Computed values

Task: estimate the DFT (r2SCAN) result for La2Ni3AgSi4 (P-4m2).
Answer: σ_abs/V for a small spherical nanoparticle in water at λ = 400–700 nm 18 μm²/μm³ and σ_abs/V for a small spherical nanoparticle in water at λ = 700–1350 nm 7.5 μm²/μm³

Q: What does DFT (r2SCAN) give for As2 Ba1 Pt2 (C2/m, No. 12)?
A: The formation energy per atom is -0.9 eV per atom.

Q: What does hybrid DFT (HSE06) give for K2 N2 O5 S1 (Pnma, No. 62)?
A: The computed smallest direct band-gap energy Eg,dir is 4.60 eV and the computed band gap with SOC is 4.60 eV.

Task: estimate the DFT (r2SCAN) result for KGaH4 (Pnma).
Answer: H rms displacement from equilibrium along a, ⟨u_a²⟩^(1/2), at 298 K 0.251 angstrom, root-mean-square displacement of hydrogen atoms along b at 298 K 0.260 angstrom and √⟨u_c²⟩ of H at 298 K 0.255 angstrom